Simulation summary

Within r²SCAN, Au8Ge2Bi (C2/m, No. 12) is found to have a Ge quadrupolar asymmetry parameter ηQ of 0.99, a size of the Ge NMR quadrupolar coupling CQ of 20.7 MHz, a highest pure quadrupole resonance frequency of germanium of 3.16 MHz, a zz component of the Bi electric-field-gradient tensor in its principal axis system of -19.3 ×10²¹ V/m² and a Bi quadrupolar asymmetry parameter ηQ of 0.45.
OsFeBa2O6 (R-3m, No. 166) was studied in r²SCAN+U, where its Fe quadrupolar asymmetry parameter ηQ equals 0.00.
Within r²SCAN, PtRhTaTi (I-4m2, No. 119) is found to have a Rh quadrupolar asymmetry parameter ηQ of 0.00.
Co2NiIr (I-4m2) was studied in r²SCAN, where its Ni quadrupolar asymmetry parameter ηQ equals 0.00.
Within r²SCAN, Pb3TlCs4F12 (Im-3m, No. 229) is found to have a Pb quadrupolar asymmetry parameter ηQ of 0.00.
InYLa4 (P21/m, No. 11) was studied in r²SCAN, where its Y quadrupolar asymmetry parameter ηQ equals 0.95.
Sn3Se2S (P-3m1, No. 164) was studied in r²SCAN+rVV10, where its Se quadrupolar asymmetry parameter ηQ equals 0.00, its zz component of the S electric-field-gradient tensor in its principal axis system equals -1.41 ×10²¹ V/m², its S quadrupolar asymmetry parameter ηQ equals 0.00, its size of the S NMR quadrupolar coupling CQ equals 2.37 MHz and its highest pure quadrupole resonance frequency of sulfur equals 1.19 MHz.
Within r²SCAN+rVV10, Pd2RhBa8 (C2/m, No. 12) is found to have a Rh quadrupolar asymmetry parameter ηQ of 0.80 and a Pd quadrupolar asymmetry parameter ηQ of 0.16.
Ir2RuHf (P4/mmm, No. 123) was studied in r²SCAN, where its Hf quadrupolar asymmetry parameter ηQ equals 0.00 and its Ru quadrupolar asymmetry parameter ηQ equals 0.00.
Within r²SCAN+U, LaCu3Ti4O12 (Im-3) is found to have a Ti quadrupolar asymmetry parameter ηQ of 0.00, a size of the Ti NMR quadrupolar coupling CQ of 4.87 MHz, a highest pure quadrupole resonance frequency of titanium of 1.04 MHz, a zz component of the O electric-field-gradient tensor in its principal axis system of -2.72 ×10²¹ V/m², an O quadrupolar asymmetry parameter ηQ of 0.64 and a size of the O NMR quadrupolar coupling CQ of 1.69 MHz.
CuPt2Pd2 (R-3m, No. 166) was studied in r²SCAN, where its Pd quadrupolar asymmetry parameter ηQ equals 0.00, its zz component of the Cu electric-field-gradient tensor in its principal axis system equals -0.29 ×10²¹ V/m² and its Cu quadrupolar asymmetry parameter ηQ equals 0.00.
Within r²SCAN, Zn4Li3RbF12 (Im-3, No. 204) is found to have a Zn quadrupolar asymmetry parameter ηQ of 0.00, a size of the Zn NMR quadrupolar coupling CQ of 4.31 MHz, a highest pure quadrupole resonance frequency of zinc of 1.29 MHz, a zz component of the F electric-field-gradient tensor in its principal axis system of 7.80 ×10²¹ V/m² and a F quadrupolar asymmetry parameter ηQ of 0.52.
PdMgCa2 (P4/mmm, No. 123) was studied in r²SCAN, where its Pd quadrupolar asymmetry parameter ηQ equals 0.00, its size of the Pd NMR quadrupolar coupling CQ equals 37.8 MHz and its highest pure quadrupole resonance frequency of palladium equals 11.3 MHz.
Within r²SCAN, BaPd2GeAs (I4/mmm) is found to have an As quadrupolar asymmetry parameter ηQ of 0.00, a size of the As NMR quadrupolar coupling CQ of 86.5 MHz and a highest pure quadrupole resonance frequency of arsenic of 43.3 MHz.
V2LiB6 (P6/mmm, No. 191) was studied in r²SCAN, where its B quadrupolar asymmetry parameter ηQ equals 0.12, its size of the B NMR quadrupolar coupling CQ equals 0.808 MHz and its highest pure quadrupole resonance frequency of boron equals 0.405 MHz.
Within r²SCAN, Zn2Ir2CoFeNb2 (P-4m2, No. 115) is found to have a Co quadrupolar asymmetry parameter ηQ of 0.43, a zz component of the Zn electric-field-gradient tensor in its principal axis system of 0.25 ×10²¹ V/m² and a Zn quadrupolar asymmetry parameter ηQ of 0.15.
Within r²SCAN, AuMoHf2 (P4/mmm, No. 123) is found to have a Hf quadrupolar asymmetry parameter ηQ of 0.00, a highest pure quadrupole resonance frequency of hafnium of 127 MHz, a zz component of the Mo electric-field-gradient tensor in its principal axis system of 11.4 ×10²¹ V/m² and a Mo quadrupolar asymmetry parameter ηQ of 0.00.
KNa3Cd4F12 (Im-3) was studied in r²SCAN, where its Cd quadrupolar asymmetry parameter ηQ equals 0.00, its zz component of the F electric-field-gradient tensor in its principal axis system equals 6.76 ×10²¹ V/m² and its F quadrupolar asymmetry parameter ηQ equals 0.23.
Gd2GeAt2 (P-3m1, No. 164) was studied in r²SCAN+rVV10, where its At quadrupolar asymmetry parameter ηQ equals 0.00.
MgAg2Al (P4/mmm) was studied in r²SCAN, where its Al quadrupolar asymmetry parameter ηQ equals 0.00, its size of the Al NMR quadrupolar coupling CQ equals 1.52 MHz and its highest pure quadrupole resonance frequency of aluminum equals 0.455 MHz.
IrNiF6 (P-31c, No. 163) was studied in r²SCAN+U, where its Ni quadrupolar asymmetry parameter ηQ equals 0.00, its zz component of the F electric-field-gradient tensor in its principal axis system equals 18.1 ×10²¹ V/m² and its F quadrupolar asymmetry parameter ηQ equals 0.12.
Fe2Cu3CaSb2O12 (Pn-3, No. 201) was studied in r²SCAN+U, where its Fe quadrupolar asymmetry parameter ηQ equals 0.00, its zz component of the Sb electric-field-gradient tensor in its principal axis system equals -1.27 ×10²¹ V/m², its Sb quadrupolar asymmetry parameter ηQ equals 0.00, its size of the Sb NMR quadrupolar coupling CQ equals 16.7 MHz, its highest pure quadrupole resonance frequency of antimony equals 5.02 MHz and its zz component of the O electric-field-gradient tensor in its principal axis system equals -8.00 ×10²¹ V/m².
Within r²SCAN, ZnMgYCa (P4mm, No. 99) is found to have a Zn quadrupolar asymmetry parameter ηQ of 0.00.
AuPdNb (Pnma, No. 62) was studied in r²SCAN, where its Nb quadrupolar asymmetry parameter ηQ equals 0.92, its size of the Nb NMR quadrupolar coupling CQ equals 7.78 MHz, its highest pure quadrupole resonance frequency of niobium equals 1.20 MHz, its zz component of the Pd electric-field-gradient tensor in its principal axis system equals -3.02 ×10²¹ V/m² and its Pd quadrupolar asymmetry parameter ηQ equals 0.23.